First-principles data

When ordered Sr₀.₅Ca₀.₅Ag₂In [R3̄m] is calculated with r²SCAN, the Im ε_inter at ħω = 0.5 eV is 61, the Im ε_inter at ħω = 0.75 eV is 45, the Im ε_inter at ħω = 1 eV is 27, the Im ε_inter at ħω = 1.25 eV is 14, the Im ε_inter at ħω = 1.5 eV is 10 and the Im ε_inter at ħω = 2 eV is 6.4. When La₂AuGa [Amm2] is calculated with r²SCAN, the Im ε_inter at ħω = 3 eV is 5.7 and the Im ε_inter at ħω = 5 eV is 8.9. When LaAu₂In₂ [P4/nmm] is calculated with r²SCAN, the Im ε_inter at ħω = 0.5 eV is 59, the Im ε_inter at ħω = 0.75 eV is 33, the Im ε_inter at ħω = 1 eV is 26, the Im ε_inter at ħω = 1.25 eV is 18, the Im ε_inter at ħω = 1.5 eV is 21 and the Im ε_inter at ħω = 2 eV is 14. When LaPd₂P [Cmcm] is calculated with r²SCAN, the Im ε_inter at ħω = 0.5 eV is 65, the Im ε_inter at ħω = 0.75 eV is 29, the Im ε_inter at ħω = 1 eV is 19, the Im ε_inter at ħω = 1.25 eV is 11, the Im ε_inter at ħω = 1.5 eV is 11 and the Im ε_inter at ħω = 2 eV is 10. We ran r²SCAN on MgAu3Zn [P21/m] and found that its Im ε_inter at ħω = 3 eV is 6.8 and its Im ε_inter at ħω = 5 eV is 4.5. When MgFe₂Rh₄Al [P4/mmm] is calculated with r²SCAN, the Im ε_inter at ħω = 0.5 eV is 7.8, the Im ε_inter at ħω = 0.75 eV is 11, the Im ε_inter at ħω = 1 eV is 17, the Im ε_inter at ħω = 1.25 eV is 27, the Im ε_inter at ħω = 1.5 eV is 36 and the Im ε_inter at ħω = 2 eV is 32. When YIr6Ge3Si [P-6m2] is calculated with r²SCAN, the Im ε_inter at ħω = 0.5 eV is 44, the Im ε_inter at ħω = 0.75 eV is 30, the Im ε_inter at ħω = 1 eV is 25, the Im ε_inter at ħω = 1.25 eV is 24, the Im ε_inter at ħω = 1.5 eV is 21 and the Im ε_inter at ħω = 2 eV is 20. When ScZrRuRh [F4̄3m] is calculated with r²SCAN, the Im ε_inter at ħω = 0.5 eV is 59, the Im ε_inter at ħω = 0.75 eV is 59, the Im ε_inter at ħω = 1 eV is 49, the Im ε_inter at ħω = 1.25 eV is 37, the Im ε_inter at ħω = 1.5 eV is 27 and the Im ε_inter at ħω = 2 eV is 15. We ran r²SCAN on Zr₄ZnC₂Sb [P6̄m2] and found that its Im ε_inter at ħω = 0.5 eV is 96, its Im ε_inter at ħω = 0.75 eV is 43, its Im ε_inter at ħω = 1 eV is 35, its Im ε_inter at ħω = 1.25 eV is 26, its Im ε_inter at ħω = 1.5 eV is 20 and its Im ε_inter at ħω = 2 eV is 12. We ran r²SCAN on NaAmO₂ [I4₁/amd] and found that its Im ε_inter at ħω = 3 eV is 0.65 and its Im ε_inter at ħω = 5 eV is 1.5. When Mg₈Pd₂Al [C2/m] is calculated with r²SCAN, the Im ε_inter at ħω = 3 eV is 3.7 and the Im ε_inter at ħω = 5 eV is 2.0. We ran r²SCAN on MgMnNi₄ [F4̄3m] and found that its Im ε_inter at ħω = 3 eV is 11 and its Im ε_inter at ħω = 5 eV is 5.6. We ran r2SCAN+rVV10 on AuSe₂Br [Cm] and found that its Im ε_inter at ħω = 3 eV is 15 and its Im ε_inter at ħω = 5 eV is 4.0. We ran r²SCAN on CuAgZnAl [P4mm] and found that its Im ε_inter at ħω = 3 eV is 15 and its Im ε_inter at ħω = 5 eV is 4.0. We ran r²SCAN on Sr₃ZnIn [Cmcm] and found that its Im ε_inter at ħω = 3 eV is 4.1 and its Im ε_inter at ħω = 5 eV is 3.6. When LaTiAsO2 [Cmcm] is calculated with r²SCAN, the Im ε_inter at ħω = 0.5 eV is 12, the Im ε_inter at ħω = 0.75 eV is 11, the Im ε_inter at ħω = 1 eV is 8.8, the Im ε_inter at ħω = 1.25 eV is 6.8, the Im ε_inter at ħω = 1.5 eV is 5.7 and the Im ε_inter at ħω = 2 eV is 6.7. We ran r²SCAN on Ca₂IrGe₂ [P4/mbm] and found that its Im ε_inter at ħω = 3 eV is 16 and its Im ε_inter at ħω = 5 eV is 8.7. We ran r²SCAN on YZrPd₄Al₂ [P6̄m2] and found that its Im ε_inter at ħω = 3 eV is 13 and its Im ε_inter at ħω = 5 eV is 8.6. When TaReSi [Ima2] is calculated with r²SCAN, the Im ε_inter at ħω = 3 eV is 22 and the Im ε_inter at ħω = 5 eV is 12. We ran r2SCAN+rVV10 on Sn₃AsSCl [P2₁/m] and found that its Im ε_inter at ħω = 0.5 eV is 6.0, its Im ε_inter at ħω = 0.75 eV is 11, its Im ε_inter at ħω = 1 eV is 13, its Im ε_inter at ħω = 1.25 eV is 11, its Im ε_inter at ħω = 1.5 eV is 13 and its Im ε_inter at ħω = 2 eV is 19. When Tm5Sb3 [Pnma] is calculated with r2SCAN+rVV10, the Im ε_inter at ħω = 0.5 eV is 58, the Im ε_inter at ħω = 0.75 eV is 33, the Im ε_inter at ħω = 1 eV is 21, the Im ε_inter at ħω = 1.25 eV is 19, the Im ε_inter at ħω = 1.5 eV is 18 and the Im ε_inter at ħω = 2 eV is 11. We ran r²SCAN on CaNiAgGe₂ [I4̄m2] and found that its Im ε_inter at ħω = 0.5 eV is 43, its Im ε_inter at ħω = 0.75 eV is 25, its Im ε_inter at ħω = 1 eV is 15, its Im ε_inter at ħω = 1.25 eV is 11, its Im ε_inter at ħω = 1.5 eV is 9.9 and its Im ε_inter at ħω = 2 eV is 8.5. We ran r²SCAN on Pd₅Au₆Sn [Immm] and found that its Im ε_inter at ħω = 3 eV is 9.5 and its Im ε_inter at ħω = 5 eV is 5.7. When ordered LaMg₀.₅Zn₁.₅Au₂ [P4̄m2] is calculated with r²SCAN, the Im ε_inter at ħω = 3 eV is 8.1 and the Im ε_inter at ħω = 5 eV is 7.6. When ordered Hf₂Sn₀.₅Ge₀.₅ [P4/mcc] is calculated with r²SCAN, the Im ε_inter at ħω = 0.5 eV is 36, the Im ε_inter at ħω = 0.75 eV is 28, the Im ε_inter at ħω = 1 eV is 22, the Im ε_inter at ħω = 1.25 eV is 22, the Im ε_inter at ħω = 1.5 eV is 19 and the Im ε_inter at ħω = 2 eV is 15. When ZrRu₂ [P6₃/mmc] is calculated with r²SCAN, the Im ε_inter at ħω = 0.5 eV is 105, the Im ε_inter at ħω = 0.75 eV is 81, the Im ε_inter at ħω = 1 eV is 74, the Im ε_inter at ħω = 1.25 eV is 60, the Im ε_inter at ħω = 1.5 eV is 50 and the Im ε_inter at ħω = 2 eV is 40. When DyPtSn [P-62m] is calculated with r²SCAN, the Im ε_inter at ħω = 3 eV is 18 and the Im ε_inter at ħω = 5 eV is 8.4. When La₃Pd₄Si₄ [Immm] is calculated with r²SCAN, the Im ε_inter at ħω = 3 eV is 9.4 and the Im ε_inter at ħω = 5 eV is 7.3. We ran r²SCAN on Mg7Ga [I4/mmm] and found that its Im ε_inter at ħω = 3 eV is 3.8 and its Im ε_inter at ħω = 5 eV is 0.77. When Bi6AsO12 [R-3] is calculated with r²SCAN, the Im ε_inter at ħω = 3 eV is 0.50 and the Im ε_inter at ħω = 5 eV is 5.8. We ran r²SCAN on BaMg₂RhIn [P4/mmm] and found that its Im ε_inter at ħω = 0.5 eV is 12, its Im ε_inter at ħω = 0.75 eV is 11, its Im ε_inter at ħω = 1 eV is 10, its Im ε_inter at ħω = 1.25 eV is 7.3, its Im ε_inter at ħω = 1.5 eV is 7.9 and its Im ε_inter at ħω = 2 eV is 12. We ran r²SCAN on Ru₂Rh₃Pt [Cmcm] and found that its Im ε_inter at ħω = 3 eV is 19 and its Im ε_inter at ħω = 5 eV is 5.0.